Ca3(AsO4)2 (space group R-3m) was studied in r2SCAN meta-GGA, where its zz component of the As electric-field-gradient tensor in its principal axis system equals -1.67 ×10²¹ V/m², its η of the EFG at As equals 0.00, its As NQCC (absolute value) equals 12.6 MHz and its highest As NQR frequency equals 6.30 MHz.

Mg3VN3 (space group Cmcm) was studied in r2SCAN shifted to the HSE06 gap, where its direct absorption onset at α = 10 μm⁻¹ equals 1.42 eV and its ideal solar cell efficiency for a 0.5 μm thick absorber with direct absorption only equals 33.4 %.

Within r2SCAN+rVV10, NaCaPaS4 (space group Imma) is found to have a mean Bader effective charge QB of Na of 0.87 e, a mean Bader effective charge QB of Ca of 1.52 e, a mean Bader effective charge QB of Pa of 2.37 e and a mean Bader effective charge QB of S of -1.19 e.

ordered Rb1.5K0.5CuP (space group Pm) was studied in HSE06 hybrid DFT, where its calculated direct gap Eg^dir equals 1.86 eV and its calculated electronic band gap Eg with SOC included equals 1.85 eV.